DFT results

| Compound | Symmetry | Method | Remark | Magnetic moment [μB/formula unit] |
|---|---|---|---|---|
| LiCuO$_2$ (lithium copper oxide) | P2$_1$/c | r2SCAN+U+rVV10 | - | 0.00 |
| FeBrF$_3$ | P2$_1$ | r2SCAN+U+rVV10 | - | 0.00 |
| Ag2BaSnSe4 | I222 | r2SCAN+rVV10 | - | 0.00 |
| Zr$_2$Pt$_2$N (zirconium platinum nitride) | P$\bar{3}$m1 | r²SCAN | - | 0.00 |
| NiMn$_2$TeO$_6$ | P2$_1$/c | r2SCAN+U | - | 0.00 |
| Mg2CdWO6 | R3 | r²SCAN | - | 0.00 |
| Ni$_2$C (nickel carbide) | Pnnm | r²SCAN | - | 0.00 |
| intermetallic LaHgBi$_2$ | P4/mmm | r2SCAN+rVV10 | - | 0.00 |
| Cd3CoFe8O16 | P-4m2 | r2SCAN+U | - | 0.00 |
| intermetallic Cu$_{54}$Au$_{11}$ | P$\bar{6}$ | r²SCAN | - | 0.00 |
| Mo$_7$N$_6$ (molybdenum nitride) | R$\bar{3}$m | r²SCAN | - | 0.00 |
| corundum-type dimanganese trioxide | R$\bar{3}$c | HSE06 | - | 8.0 |
| Li$_4$Co$_3$OF$_{11}$ | P1 | r2SCAN+U | - | 4.00 |
| fcc Fe$_{23}$B$_6$ | - | r²SCAN | - | 57.40 |
| TmGeO | R$\bar{3}$m | r²SCAN | 4f moments left out | 0.00 |
| Ba$_3$RuO$_5$ (barium ruthenium oxide) | Immm | PBEsol | other calculations of this phase find no net moment | 0.82 |
| BaAgInP$_2$ (barium silver indium phosphide) | I$\bar{4}$m2 | r2SCAN+rVV10 | - | 0.00 |
| W3Al | P4/nmm | PBEsol | - | 0.00 |
| Li$_2$Ca$_8$O$_9$ (lithium calcium oxide) | R$\bar{3}$m | r²SCAN | - | 0.00 |
| DyFe2Co9 | P4/mbm | r²SCAN | 4f moments left out | 21.02 |
| cubic double perovskite Sr$_2$CrNbO$_6$ | - | WC | not the ground state | 3.0 |
| Tb3Ga5O12 | Ia-3d | r2SCANh | another spin order may be lower | 18.0 |
| Fe3In4 | C2/m | PBEsol | - | 0.00 |
| IrTl$_2$BiO$_8$ (iridium thallium bismuth oxide) | Cmmm | LDA | another spin order may be lower | 0.94 |